{"compound": "Rh(111)–LaPO4(010) interface", "method": "r²SCAN+rVV10", "remark": "this method failed a lab check: a work of adhesion's change between two substrates", "work of interfacial separation per unit area [J/m^2]": 0.71, "work of adhesion (limited to the metal's work of cohesion) [J/m^2]": 0.71, "wetting angle [degrees]": 137}
{"compound": "Rb2NaCaF6", "space_group": "Fm-3m, cubic", "system": "pressure: 12 GPa", "method": "HSE", "lowest ω_opt(Γ) (< 0 if imaginary) [cm⁻¹]": -56.09}
{"compound": "GeSiSe3", "space_group": "C2/m, monoclinic", "method": "HSE06 with spin–orbit coupling", "relaxation-time-normalized electrical conductivity of the undoped crystal along its most conductive axis at 900 K [×10¹⁸ per Ω m s]": 0.0014, "undoped σ/τ along the second-best conducting axis at 900 K [×10¹⁸ per Ω m s]": 0.00033, "undoped conductivity-to-relaxation-time ratio in the third most conductive principal direction at 900 K [×10¹⁸ per Ω m s]": 6.2e-05}
{"compound": "YF3(010)/InGaSb2(100) [zincblende (110)] stack", "method": "r²SCAN+rVV10 with HSE06 band edges", "hole barrier from YF3 into InGaSb2 [eV]": -6.45, "electron barrier from InGaSb2 into YF3 [eV]": 3.75}
{"compound": "MgMnSe2", "space_group": "P-4m2, tetragonal", "system": "(001) in-plane biaxial strain of +1%", "method": "PBEsol+DMFT", "calculated band-gap energy [eV]": 2.62}
{"compound": "LaPtAu", "space_group": "C2/m, monoclinic", "method": "r²SCAN", "imaginary part of the dielectric constant due to interband transitions at 3 eV": 14, "imaginary part of the dielectric constant due to interband transitions at 5 eV": 8.2}
{"compound": "Nb6SnTe", "space_group": "Pm-3, cubic", "method": "r²SCAN", "mean Bader basin volume V_Bader of Nb [Å^3]": 17.0, "mean Bader basin volume V_Bader of Sn [Å^3]": 21.8, "mean Bader basin volume V_Bader of Te [Å^3]": 23.7}
{"compound": "Pd3Zn2Al", "space_group": "Cmmm", "method": "r²SCAN", "palladium 4d density of states at the Fermi energy per eV per palladium atom": 0.25, "zinc 3d density of states at the Fermi energy per eV per zinc atom": 0.008, "aluminum 3p density of states at the Fermi energy per eV per aluminum atom": 0.44}
{"compound": "PbBiInCl6", "space_group": "P-31c, trigonal", "method": "r²SCAN+rVV10", "conduction-band effective mass [m_0]": 0.67}
{"compound": "CSe2", "space_group": "P42/mnm", "method": "r²SCAN+D3(BJ)", "calculated direct gap Eg,dir [eV]": 2.500}
{"compound": "IrSn4", "space_group": "C2/m, monoclinic", "system": "neutral vacant Ir site, Ir-rich limit, 30-atom supercell", "method": "vdW-DF2", "remark": "doubtful: it includes the strain energy of another functional's geometry", "energy of formation [eV]": 0.82}
{"compound": "Mg2ZnCrN4", "space_group": "I-42m, tetragonal", "system": "holes", "method": "HSE06 with spin–orbit coupling", "(S²σ/τ)_max at T = 300 K [×10¹⁰ W/(m K² s)]": 32, "(S²σ/τ)_max at T = 600 K [×10¹⁰ W/(m K² s)]": 62, "(S²σ/τ)_max at T = 900 K [×10¹⁰ W/(m K² s)]": 78}
{"compound": "Ba3Ca2Bi2O2", "space_group": "P-4m2, tetragonal", "method": "HSE12s", "volume per atom [Å^3/atom]": 30.4}
{"compound": "WMo3Te2Se6", "space_group": "P3m1, trigonal", "method": "HSE06 with spin–orbit coupling", "Seebeck coefficient α at 600 K without doping [μV K⁻¹]": -177, "Seebeck coefficient α at 900 K without doping [μV K⁻¹]": -167}
{"compound": "Y2Sc4Sn3O2", "space_group": "I4/mmm, tetragonal", "method": "r²SCAN", "net spin moment μS from a spin-orbit calculation [μB per formula unit]": 0.71}
{"compound": "ML PdSe2 on an AuIn2(111) electrode", "method": "r²SCAN+rVV10", "remark": "the sheet didn't stay whole", "unrelaxed work of adhesion [J/m^2]": 0.675, "interlayer distance [Å]": 2.241, "contact work function [eV]": 4.211, "vacuum-level shift ΔE_vac upon sheet adsorption [eV]": 0.485}
{"compound": "Pd12In3Ga", "space_group": "P4/mmm, tetragonal", "method": "r²SCAN", "N(EF) [per eV per atom]": 0.73}
{"compound": "La4B4Cl5", "space_group": "C2/m, monoclinic", "method": "r²SCAN", "modulus of elasticity in shear [GPa]": 19.9, "E-modulus [GPa]": 50.1, "Poisson ratio (ν)": 0.26, "calculated density [g/cc]": 4.46, "bulk modulus B [GPa]": 27.3, "universal anisotropy factor AU": 4.2}
{"compound": "Hf2Cu2Ga", "space_group": "P4/mbm", "method": "r²SCAN", "plasma frequency [eV]": 3.57, "RMS Fermi velocity [×10⁵ m/s]": 4.03, "bulk resistivity × electron mean free path [×10⁻¹⁶ Ω m²]": 16.3, "minimum unscreened plasma frequency [eV]": 2.76, "largest principal plasma frequency [eV]": 4.79, "resistivity–mean free path product along the best axis [×10⁻¹⁶ Ω m²]": 9.13}
{"compound": "4H-carborundum", "system": "defect pair of C-site S and Si-site As", "method": "HSE", "binding energy Eb for Fermi energy at the valence band edge (positive = bound) [eV]": -1.51, "binding energy Eb for Fermi energy at mid-gap (positive = bound) [eV]": -1.17, "binding energy Eb for Fermi energy at the conduction band edge (positive = bound) [eV]": 1.03, "binding energy Eb for neutral pair from neutral constituents (positive = bound) [eV]": 1.03}
{"compound": "K2YTe3", "space_group": "P2/m, monoclinic", "method": "r²SCAN", "formation energy from the elements [eV per atom]": -1.41}
{"compound": "MoReSe4", "space_group": "P21/m", "method": "SCAN", "electronic DOS in a window of about ±0.4 eV centered on the Fermi energy [states/eV per atom]": 0.296}
{"compound": "CuAu-I ordered InGaAs2", "space_group": "P-4m2", "system": "Be on Ga's site next to Be on Ga's site, an ordered alloy", "method": "HSE", "remark": "Be_Ga–Be_Ga(-2) can rearrange into a lower defect", "defect magnetic moment μ in the q = -2 state [μB]": 0}
{"compound": "melt-quenched amorphous Ge–As–Te–Se (22 at.% Ge, 32 at.% As, 16 at.% Te and 30 at.% Se)", "method": "r²SCAN+rVV10", "remark": "a learned potential made the glass", "mass density (ρ) [g/cc]": 4.693, "E-modulus [GPa]": 19.798, "⟨CN⟩": 2.767, "average nearest-neighbor bond length [Å]": 2.488, "ΔE_form [eV per atom]": -0.027}
{"compound": "Sc2Au2Cd3", "space_group": "R-3m", "system": "-1.2% biaxial strain in the (0001) plane", "method": "r²SCAN", "electronic DOS in a window of about ±0.2 eV centered on the Fermi energy [states/eV per atom]": 0.419, "ΔE vs. the undeformed cell [meV atom⁻¹]": 3.828, "mean in-plane normal stress in the tension-positive convention [GPa]": -2.330}
{"compound": "Hf3Ni2Si3Ge", "space_group": "Cm", "method": "PBEsol+DMFT", "largest long-lived d-shell local moment in the paramagnetic state [μB]": 0.034, "largest instantaneous d-shell moment m_inst [μB]": 0.977, "quasiparticle mass enhancement 1/Z": 1.047}
{"compound": "MgSO3·6H2O", "space_group": "R3, rhombohedral", "method": "r²SCAN+rVV10", "ratio of bulk modulus to shear modulus": 3.14, "longitudinal sound velocity vL [km/s]": 5.39, "transverse sound velocity [km/s]": 2.55, "average acoustic velocity [km/s]": 2.87, "Debye temperature TD [K]": 417, "minimum lattice thermal conductivity [W/m·K]": 1.4}
{"compound": "BeMnGa4Se8", "space_group": "P-4, tetragonal", "method": "r²SCAN", "effective mass of holes in the a–b plane [m_0]": 2.1, "effective mass of holes in the c direction [m_0]": 1.9}
{"compound": "ZnHfN2", "space_group": "I-42d, tetragonal", "method": "r²SCAN", "powder d_eff [pm/V]": 20.0, "largest second-harmonic generation d coefficient for all-parallel polarisations [pm/V]": 27.4, "Miller's delta [pm/V]": 0.137}
{"compound": "Ba2GaMoO6", "space_group": "I4/mmm, tetragonal", "method": "HSE", "calculated Eg^dir [eV]": 1.55}
{"compound": "Hf6NbC4N3", "space_group": "Cm, monoclinic", "system": "neutral vacant Hf site (site 4 of 6), 42-atom supercell", "method": "r²SCAN", "electronic DOS in a window of about ±0.4 eV centered on the Fermi energy [states/eV per atom]": 0.242}
{"compound": "Ir2MoGa", "space_group": "P4/mmm", "method": "r²SCAN", "density of states at the Fermi level with spin-orbit coupling [per eV per atom]": 0.33}